Calculated properties

Y6CuZn5 in Cmmm; r2SCAN; 4d-projected electron count per Y site in the occupied bands 2.5; occupied Y 4d band center relative to the Fermi level -1.80 eV; 3d-projected electron count per Cu site in the occupied bands 9.7; occupied Cu 3d band center relative to the Fermi level -3.08 eV; 3d-projected electron count per Zn site in the occupied bands 9.9; occupied Zn 3d band center relative to the Fermi level -7.23 eV
Cu2FeInTe4 in I-4; r2SCAN+rVV10; principal EFG component V_zz at the Fe site -0.68 ×10²¹ V/m²; Fe quadrupolar asymmetry parameter η_Q 0.43; principal EFG component V_zz at the In site -0.30 ×10²¹ V/m²; In quadrupolar asymmetry parameter η_Q 0.17; In quadrupolar coupling constant C_Q (absolute value) 5.56 MHz; highest In NQR frequency 0.925 MHz
Fr2MoOI5 in I4mm; HISS (remark: not the ground state; without LO-TO splitting); maximum zone-center phonon frequency (no LO-TO splitting) 1064 cm-1
BiSe2 in C2/m, +1.5% biaxial strain in the (001) plane, other dimensions held; PET-MAD-S 1.6+D3(BJ) (machine-learned potential); energy relative to the unstrained structure 3.735 meV/atom; average in-plane stress (tensile positive) 1.384 GPa
Al4C2SeS in I-4; r2SCAN with spin–orbit coupling; r2SCAN band gap with spin-orbit coupling 1.84 eV
cubic double perovskite Ba2MgWO6; MPB, on r2SCAN with the gap of HSE06; smallest distance between the centers of two waveguides for 450 nm light 701 nm
CaIr2Ga2 in I4/mmm; r2SCAN; density of states at the Fermi energy 0.32 per eV per atom
BaCuSi2P3 in P21/m; r2SCAN; explicit (electron-phonon) part of the temperature derivative of the energy gap at 300 K -0.29 meV/K; fixed-lattice el-ph contribution to ΔE_g(ZPR) -71 meV; vibrational correction to the static bandgap at 300 K without lattice expansion -130 meV
TmMo6S8 in R-3; r2SCAN; wavelength of the reflectance dip 460 nm; reflectance at the dip 39 %
MgV2O6 (001) covered by trigonal SiO2 (01-11); r2SCAN+rVV10; minimum interfacial distance 1.62 Å
NbCoNiAl in F-43m, at 6 GPa; HSE06 (remark: doubtful; without LO-TO splitting); maximum zone-center phonon frequency (no LO-TO splitting) 320 cm-1
LuTa3O9 in P21/m, holes in the valence band; r2SCAN with spin–orbit coupling; thermopower S with 1e+18 carriers/cm³ at 300 K 740 uV/K; thermopower S with 1e+19 carriers/cm³ at 300 K 542 uV/K; thermopower S with 1e+20 carriers/cm³ at 300 K 345 uV/K; thermopower S with 1e+21 carriers/cm³ at 300 K 161 uV/K